Computed values

## trigonal MgZn2F6 (P-31m), at a pressure of 4 GPa
HSE06+BSE results
Eb (lowest direct exciton): 1.563 eV
energy of the lowest optically active exciton: 6.333 eV
refractive index at 589 nm including excitonic effects: 1.530

## orthorhombic PbSiO4 (C2221), lattice parameters set to SnSiO4 values
HSE06+BSE results
Eb (lowest direct exciton): 0.982 eV
energy of the lowest optically active exciton: 2.345 eV

## trigonal Cs2TiF6 (caesium hexafluorotitanate) (P-3m1)
HSE06+BSE results
Eb (lowest direct exciton): 3.543 eV
energy of the lowest optically active exciton: 4.259 eV
refractive index at 589 nm including excitonic effects: 1.672

## tetragonal HfGeO4 (hafnium germanate) (I-4m2), lattice parameters set to HfSnO4 values
HSE06+BSE results
Eb (lowest direct exciton): 0.565 eV
energy of the lowest optically active exciton: 3.325 eV
refractive index at 589 nm including excitonic effects: 2.152

## tetragonal RbCsMgCl4 (I4mm)
HSE06+BSE results
Eb (lowest direct exciton): 1.103 eV
energy of the lowest optically active exciton: 5.308 eV
refractive index at 589 nm including excitonic effects: 1.767

## trigonal AsSeCl (P3m1), 2D slab, 1 ML
HSE06+BSE results
Eb (lowest direct exciton): 0.677 eV
energy of the lowest optically active exciton: 2.114 eV

## SeO2 (Pmc21), at 4 GPa
HSE06+BSE results
Eb (lowest direct exciton): 0.923 eV
energy of the lowest optically active exciton: 4.604 eV
refractive index at 589 nm including excitonic effects: 2.219
experimental value: SeO2 (P42/mbc) at ambient pressure: refractive index = 1.76 (at 589 nm)

## orthorhombic CCl2F2 (R-12) (Fdd2), at a pressure of 2 GPa
HSE06+BSE results
Eb (lowest direct exciton): 3.127 eV
refractive index at 589 nm including excitonic effects: 1.667

## CrSCl (P3m1)
HSE06+BSE results
Eb (lowest direct exciton): 1.103 eV
energy of the lowest optically active exciton: 2.364 eV

## monoclinic CaSeF6 (C2/m)
HSE06+BSE results
Eb (lowest direct exciton): 1.968 eV
energy of the lowest optically active exciton: 4.038 eV
absorption edge at α = 10 μm⁻¹: 3.905 eV
reflectance at 589 nm: 6.304 %
real refractive index (589 nm): 1.671

## tetragonal AlB2N3 (I-4m2), at a pressure of 6 GPa
G0W0+BSE results
Eb (lowest direct exciton): 0.304 eV
refractive index at 589 nm including excitonic effects: 2.124

## triclinic C11H17NO3 (P1), at a pressure of 4 GPa
HSE06+BSE results
Eb (lowest direct exciton): 1.622 eV
energy of the lowest optically active exciton: 4.261 eV
refractive index at 589 nm including excitonic effects: 1.823

## rhombohedral CsRb2AsF6 (R3), lattice parameters set to CsRb2SbF6 values
HSE06+BSE results
Eb (lowest direct exciton): 1.873 eV
energy of the lowest optically active exciton: 4.357 eV
refractive index at 589 nm including excitonic effects: 1.617

## trigonal HgB2C8N8 (P-3m1), at a pressure of 0.5 GPa
HSE06+BSE results
Eb (lowest direct exciton): 1.878 eV
refractive index at 589 nm including excitonic effects: 1.650

## orthorhombic RbNa2H3 (Immm), lattice parameters set to CsNa2H3 values
HSE06+BSE results
Eb (lowest direct exciton): 0.918 eV
energy of the lowest optically active exciton: 3.272 eV
refractive index at 589 nm including excitonic effects: 2.040

## CaSb2SnO6 (R3), +2.25% shear strain between [1-100] and [0001]
HSE06+BSE results
Eb (lowest direct exciton): 0.556 eV
refractive index at 589 nm including excitonic effects: 2.283